r2SCAN predicts that LiAlB2O5 (C2/c) has a highest phonon frequency of 1563 cm-1, a highest longitudinal phonon frequency at gamma of 1563 cm-1, a mean phonon frequency of 596 cm-1, a Debye temperature of the mean phonon frequency of 1143 K, a widest phonon gap of 117 cm-1 and a zero point energy of 110.8 meV/atom.
r²SCAN+rVV10 gives monoclinic S5SeSr6 (C2/m, No. 12) a highest phonon frequency of 284 cm-1, a highest longitudinal phonon frequency at gamma of 284 cm-1, a mean phonon frequency of 156 cm-1, a Debye temperature of the mean phonon frequency of 298 K, a widest phonon gap of 0 cm-1 and a zero point energy of 28.9 meV/atom.
r²SCAN+rVV10 predicts that triclinic AuF6Ir (P-1, No. 2) has a highest phonon frequency of 641 cm-1, a highest longitudinal phonon frequency at gamma of 641 cm-1, a mean phonon frequency of 278 cm-1, a Debye temperature of the mean phonon frequency of 533 K, a widest phonon gap of 101 cm-1 and a zero point energy of 51.7 meV/atom.
r²SCAN+rVV10 predicts that tetragonal AuBr6CuRb2 (I4/mmm, No. 139) has a highest phonon frequency of 290 cm-1, a highest longitudinal phonon frequency at gamma of 290 cm-1, a mean phonon frequency of 89 cm-1, a Debye temperature of the mean phonon frequency of 170 K, a widest phonon gap of 58 cm-1 and a zero point energy of 16.5 meV/atom.
r2SCAN predicts that tetragonal CuMg7O8 (P4/mmm, No. 123) (remark: has imaginary modes; may be too low, without LO-TO splitting) has a highest phonon frequency of 655 cm-1.
r2SCAN predicts that AuCu3-type ScIn3 (Pm-3m) has a highest phonon frequency of 197 cm-1, a mean phonon frequency of 112 cm-1, a Debye temperature of the mean phonon frequency of 216 K, a widest phonon gap of 0 cm-1, a zero point energy of 20.9 meV/atom and an isochoric specific heat at 298 K of 0.249 J/(g K).
r2SCAN predicts that orthorhombic Ba4InO8Ta (Cmmm, No. 65) has a highest phonon frequency of 790 cm-1, a mean phonon frequency of 258 cm-1, a Debye temperature of the mean phonon frequency of 495 K, a widest phonon gap of 74 cm-1, a zero point energy of 48.0 meV/atom and an isochoric specific heat at 298 K of 0.306 J/(g K).
r²SCAN+rVV10 gives monoclinic BCs2KP2 (C2/m, No. 12) a highest phonon frequency of 1162 cm-1, a highest longitudinal phonon frequency at gamma of 1162 cm-1, a mean phonon frequency of 199 cm-1, a Debye temperature of the mean phonon frequency of 381 K, a widest phonon gap of 626 cm-1 and a zero point energy of 37.0 meV/atom.
r2SCAN predicts that monoclinic CoP2 (cobalt diphosphide) (P21/c, No. 14) has a highest phonon frequency of 503 cm-1, a mean phonon frequency of 327 cm-1, a Debye temperature of the mean phonon frequency of 628 K, a widest phonon gap of 0 cm-1, a zero point energy of 60.9 meV/atom and an isochoric specific heat at 298 K of 0.500 J/(g K).
r2SCAN predicts that Pb2VO2F5 (P-1) has a highest phonon frequency of 952 cm-1, a highest longitudinal phonon frequency at gamma of 952 cm-1, a mean phonon frequency of 264 cm-1, a Debye temperature of the mean phonon frequency of 506 K, a widest phonon gap of 258 cm-1 and a zero point energy of 49.1 meV/atom.
r2SCAN predicts that orthorhombic CaLiSb (Pnma, No. 62) has a highest phonon frequency of 372 cm-1, a mean phonon frequency of 188 cm-1, a Debye temperature of the mean phonon frequency of 361 K, a widest phonon gap of 56 cm-1, a zero point energy of 35.0 meV/atom and an isochoric specific heat at 298 K of 0.408 J/(g K).
r2SCAN predicts that monoclinic CuO3Ta (C2/m, No. 12) has a highest phonon frequency of 977 cm-1, a highest longitudinal phonon frequency at gamma of 955 cm-1, a mean phonon frequency of 343 cm-1, a Debye temperature of the mean phonon frequency of 657 K, a widest phonon gap of 84 cm-1 and a zero point energy of 63.7 meV/atom.
r2SCAN gives rhombohedral Bi2O6SrTe (R3, No. 146) a highest phonon frequency of 718 cm-1, a highest longitudinal phonon frequency at gamma of 718 cm-1, a mean phonon frequency of 257 cm-1, a Debye temperature of the mean phonon frequency of 493 K, a widest phonon gap of 40 cm-1 and a zero point energy of 47.8 meV/atom.
r2SCAN gives triclinic La4O12Zr3 (P-1, No. 2) a highest phonon frequency of 703 cm-1, a mean phonon frequency of 308 cm-1, a Debye temperature of the mean phonon frequency of 591 K, a widest phonon gap of 0 cm-1, a zero point energy of 57.3 meV/atom and an isochoric specific heat at 298 K of 0.378 J/(g K).
r2SCAN gives monoclinic O3SbY3 (C2/m, No. 12) a highest phonon frequency of 592 cm-1, a highest longitudinal phonon frequency at gamma of 590 cm-1, a mean phonon frequency of 250 cm-1, a Debye temperature of the mean phonon frequency of 481 K, a widest phonon gap of 0 cm-1 and a zero point energy of 46.6 meV/atom.
r2SCAN gives NiSeS (P213) a highest phonon frequency of 383 cm-1, a mean phonon frequency of 202 cm-1, a Debye temperature of the mean phonon frequency of 387 K, a widest phonon gap of 91 cm-1, a zero point energy of 37.5 meV/atom and an isochoric specific heat at 298 K of 0.404 J/(g K).
r2SCAN gives monoclinic BeMgS2 (Cm, No. 8) a highest phonon frequency of 601 cm-1, a highest longitudinal phonon frequency at gamma of 601 cm-1, a mean phonon frequency of 313 cm-1, a Debye temperature of the mean phonon frequency of 601 K and a zero point energy of 58.2 meV/atom.
r²SCAN+rVV10 gives orthorhombic GaInS3 (Cmc21, No. 36) a highest phonon frequency of 419 cm-1, a highest longitudinal phonon frequency at gamma of 419 cm-1, a mean phonon frequency of 212 cm-1, a Debye temperature of the mean phonon frequency of 406 K, a widest phonon gap of 20 cm-1 and a zero point energy of 39.4 meV/atom.